Simulation summary

We ran r²SCAN on La2Pd5Cu2Ag (space group P4/mbm) and found that its average interband ε₂ between 800 and 2500 nm is 33.

We ran r²SCAN on TaTiMoPd (space group P4mm) (+3% shear strain between [100] and [001]) and found that its average nearest-neighbor distance ⟨d_NN⟩ is 2.707 angstrom, its shortest Mo–X distance (X in the first shell) is 2.691 angstrom and its longest Mo bond length in the first coordination shell is 3.224 angstrom.

When Ca2Ni3Cu4 (space group Fmmm) is calculated with r²SCAN, the mean Bader charge on calcium atoms is 1.31 e, the mean Bader charge on nickel atoms is -0.40 e and the mean Bader charge on copper atoms is -0.35 e.

When CdTl2Cl2 (space group I4/mmm) is calculated with r²SCAN, the hole conductivity effective mass (directional harmonic mean) is 0.682 mₑ.

We ran r²SCAN+rVV10 with HSE06 band edges on rhombohedral InF3(10-14) covered by bixbyite Tm2O3(110) (remark: 4f levels left out) and found that its VBM of the film relative to the substrate is 2.60 eV and its CBM of the film relative to the substrate is 1.80 eV.

When Zn3Sb2(NH3)12S8·2NH3 (space group P-1) is calculated with r²SCAN+rVV10, the Pugh's ratio B/G is 2.55, the speed of sound (longitudinal) is 3.30 km/s, the v_t is 1.68 km/s, the Debye sound velocity v_D is 1.88 km/s, the T_D is 253 K and the minimum lattice thermal conductivity κ_min is 0.75 W/(m·K).

We ran LDA on tetradymite-type Bi2Te2Se (space group R-3m) and found that its softest optical mode frequency at q = 0 (negative if unstable) is 42.52 cm^-1.

When Sm2Te3 (space group Pnma) is calculated with r²SCAN+rVV10, the Pugh's ratio B/G is 1.89, the speed of sound (longitudinal) is 3.66 km/s, the v_t is 2.04 km/s, the Debye sound velocity v_D is 2.27 km/s, the T_D is 214 K and the minimum lattice thermal conductivity κ_min is 0.43 W/(m·K).

When Y5C3P (space group P2_1/m) is calculated with r²SCAN, the max. atomic moment is 0.15 μ_B, the volume magnetization μ_0M is 0.10 T and the absolute DOS spin polarization at E_F is 54 %.

When a Sb substitutional on Se in copper selenophosphate (space group I-42m) is calculated with r²SCAN with HSE06 band edges (remark: further charges may be stable), the no. of unpaired electrons for defect charge 0 is 1.

When TiAsO4 (space group Cm) is calculated with r²SCAN+U, the electron effective mass along the b axis is 3.7 mₑ, the effective mass of electrons at an angle of 3° to the crystallographic a axis is 4.1 mₑ and the electron effective mass m_e* at 3° from the (001) normal is 27 mₑ.

When Pb2AlNbO6 (space group Fm-3m) is calculated with OFR2, the mean atomic volume is 12 Å3/atom.

When N on Si's site in diamond cubic Si (space group Fd-3m) is calculated with r²SCAN, the (+/0) defect level above the top of the valence band is 0.17 eV and the (0/−) defect level above the top of the valence band is 0.68 eV. As measured, Si (Fd-3m) has a defect level below the conduction band of 0.33 eV (for N, donor, off-center substitutional site).

When C6H15NO4 (space group C2) is calculated with r²SCAN+rVV10, the mean Bader charge on carbon atoms is 0.34 e, the mean Bader charge on hydrogen atoms is 0.20 e, the mean Bader charge on oxygen atoms is -0.97 e and the mean Bader charge on nitrogen atoms is -1.15 e.

When Cs2EuF5 (space group C2/m) is calculated with r²SCAN, the absolute difference between majority- and minority-spin VBM energies is 1.71 eV and the spin splitting between the conduction band edges is 3.72 eV.

We ran r²SCAN on Y2ZnIn (space group Fm-3m) and found that its Y 4d PDOS per atom integrated over occupied states is 2.2, its E_F-referenced center of mass of the occupied Y 4d partial DOS is -1.82 eV, its Zn 3d PDOS per atom integrated over occupied states is 10, its E_F-referenced center of mass of the occupied Zn 3d partial DOS is -7.25 eV, its In 5s PDOS per atom integrated over occupied states is 1.2 and its E_F-referenced center of mass of the occupied In 5s partial DOS is -5.90 eV.

We ran r²SCAN on iridium diboride (space group C2/m) and found that its bulk elastic modulus is 291 GPa.

We ran r²SCAN+rVV10 with HSE06 band edges on Cs on Cd's site in CsCdBr3 (space group P63/mmc) (remark: further charges may be stable) and found that its zero-phonon line for electron capture in charge state 0 is 2.79 eV, its d_FC (electron capture, initial charge state 0) is 1.52 eV, its average vibrational quantum for electron capture by a centre of charge 0 is 17 meV, its classical ΔE_b for nonradiative electron capture at charge 0 is 0.27 eV, its peak photon energy emitted if electron capture by the 0 charge state is radiative is 1.27 eV and its PL FWHM (300 K, electron capture, initial charge 0) is 0.67 eV.

We ran r²SCAN on CaTi(BO3)2 (space group R-3) (temperature: 300) and found that its largest principal value of the r2SCAN BTE lattice thermal conductivity tensor at 300 K is 10.16 W/(m·K), its isotropic average of the lattice thermal conductivity tensor at 300 K without isotopic disorder (phonon Boltzmann equation, r2SCAN meta-GGA) is 9.02 W/(m·K), its four-phonon (4ph) share of scattering among the phonons responsible for heat transport at 300 K from the Peierls–Boltzmann equation in r2SCAN is 4.7 %, its κ-weighted median phonon MFP (r2SCAN, BTE, 300 K) is 22.7 nm, its lattice thermal conductivity along the a axis at 300 K from the Boltzmann transport equation with r2SCAN is 10.16 W/(m·K) and its κ_lat,b (300 K, BTE, r2SCAN) is 10.16 W/(m·K).

When a random alloy of ZrTe1.5S1.5 (space group P21/m) is calculated with r²SCAN+rVV10, the mean nearest-neighbour Zr–Te distance is 2.95 angstrom, the mean nearest-neighbour Zr–S distance is 2.78 angstrom, the mean separation between nearest-neighbor tellurium atoms is 2.73 angstrom, the mean nearest-neighbour Te–S distance is 2.43 angstrom and the mean separation between nearest-neighbor sulfur atoms is 2.08 angstrom.

When Th3As4 (space group R-3m) is calculated with PET-OMat-S (machine-learned potential), the Hill-averaged shear modulus G_H is 13.71 GPa, the Young's modulus E in the Hill approximation is 38.58 GPa, the single-crystal elastic constant C11 is 102.4 GPa, the single-crystal elastic constant C12 is 88.95 GPa, the single-crystal elastic constant C13 is 65.09 GPa and the single-crystal elastic constant C33 is 60.23 GPa.

We ran r²SCAN+rVV10 on a self-trapped hole (STH) in CsOH·3H2O (space group P2_1/c) and found that its self-trapping energy E_ST is 1.72 eV, its trap level above the valence band edge is 4.01 eV and its energy cost of the lattice distortion is 2.29 eV.

When Cr on Y's site in gamma-Y2Si2O7 (space group P21/c) (in the growth that favours it most) is calculated with r²SCAN with HSE06 band edges, the formation energy at the VBM for charge state +3 is -0.88 eV, the formation energy at the VBM for charge state +2 is -0.97 eV, the formation energy at the VBM for charge state +1 is -0.42 eV, the formation energy at the VBM for charge state 0 is 1.00 eV, the formation energy at the VBM for charge state -1 is 5.56 eV and the formation energy at the VBM for charge state -2 is 12.15 eV.

We ran r²SCAN+rVV10 with HSE06 band edges on Dy on As's site in As2Se3 (space group C2/m) (site 4i at 0.3 0 0.86, in the growth that favours it most) and found that its defect formation energy at mid-gap is 0.51 eV.